DFT results

* PtRb2Se2 (Immm, no. 71), temp. 600 K: r²SCAN+rVV10 median speed (heat carriers along the best direction) 1.9 km/s, median lifetime (heat carriers along the best direction) 3.4 ps
* MnSeS (R3m), at 600 K: r²SCAN+rVV10 median speed (heat carriers along the best direction) 2.4 km/s, median lifetime (heat carriers along the best direction) 9.3 ps
* GaRbH2 (Pnma, no. 62), temp. 300 K: r2SCAN median speed (heat carriers) 1.7 km/s, median lifetime (heat carriers) 6.7 ps
* AlPbIO6 (P312, no. 149), temp. 600 K: r2SCAN median speed (heat carriers along the worst direction) 1.8 km/s, median lifetime (heat carriers along the worst direction) 5.7 ps
* Pb2BO3Br (P321, no. 150), temp. 300 K: r2SCAN median speed (heat carriers) 1.4 km/s
* calcium sulfate (CaSO4) (P6422, no. 181), temp. 600 K: r2SCAN median speed (heat carriers) 3.4 km/s
* FeBa3SbO7 (I4mm, no. 107), temp. 600 K: r²SCAN+U median speed (heat carriers along the best direction) 2.2 km/s, median lifetime (heat carriers along the best direction) 4.5 ps
* Y2(CN2)3 (C2/m), at 300 K: r2SCAN median speed (heat carriers along the worst direction) 2.4 km/s, median lifetime (heat carriers along the worst direction) 10 ps
* BiSnBS4 (P21), at 300 K: r²SCAN+rVV10 median speed (heat carriers along the worst direction) 0.97 km/s, median lifetime (heat carriers along the worst direction) 13 ps
* TaCuO3F (P-1, no. 2), temp. 600 K: r2SCAN median speed (heat carriers along the worst direction) 1.3 km/s, median lifetime (heat carriers along the worst direction) 3.9 ps
* In2BaP2 (P21/m, no. 11), temp. 600 K: r²SCAN+rVV10 median speed (heat carriers along the best direction) 1.4 km/s, median lifetime (heat carriers along the best direction) 7.6 ps
* NbFeS5 (P21/m, no. 11), temp. 300 K: r²SCAN+rVV10 median speed (heat carriers along the best direction) 2.1 km/s, median lifetime (heat carriers along the best direction) 8.6 ps
* MnOF (C2/m, no. 12), temp. 600 K: r²SCAN+U median speed (heat carriers along the worst direction) 2.0 km/s, median lifetime (heat carriers along the worst direction) 2.0 ps
* Bi2MnS4 (C2/m), at 300 K: r2SCAN median speed (heat carriers along the worst direction) 1.2 km/s, median lifetime (heat carriers along the worst direction) 11 ps
* bismuth diselenide (BiSe2) (C2/m, no. 12), temp. 600 K: r²SCAN+rVV10 median speed (heat carriers along the best direction) 1.3 km/s, median lifetime (heat carriers along the best direction) 4.6 ps
* VCdO3Cl (Pnma, no. 62), temp. 300 K: r2SCAN median speed (heat carriers along the worst direction) 1.7 km/s, median lifetime (heat carriers along the worst direction) 9.3 ps
* aluminum antimonate (AlSbO4) (Cmmm, no. 65), temp. 600 K: r2SCAN median speed (heat carriers along the best direction) 4.2 km/s, median lifetime (heat carriers along the best direction) 3.5 ps
* Mn3ZnO7 (R-3, no. 148), temp. 300 K: r²SCAN+U median speed (heat carriers along the best direction) 3.8 km/s, median lifetime (heat carriers along the best direction) 31 ps
* Cu2NaO2 (Pnma, no. 62), temp. 300 K: r2SCAN median speed (heat carriers along the worst direction) 1.5 km/s, median lifetime (heat carriers along the worst direction) 26 ps
* Bi2SeS2 (R-3m, no. 166), temp. 300 K: r²SCAN+rVV10 median speed (heat carriers along the best direction) 1.4 km/s, median lifetime (heat carriers along the best direction) 15 ps